trigonal Th2Fe9Si in P3m1, trigonal by DFT-r2SCAN -> total magnetic moment per formula unit 0.00 μB
SrYbIn4 in P-6m2 by DFT-r2SCAN -> total magnetic moment per formula unit 0.00 μB
Ca4Fe9O17 in C2 by DFT-r2SCAN (remark: the magnetic order is undecided) -> total magnetic moment per formula unit 14.00 μB
rhombohedral CsCeIn2Cl6 in R3, rhombohedral by r²SCAN+U -> total magnetic moment per formula unit 1.0 μB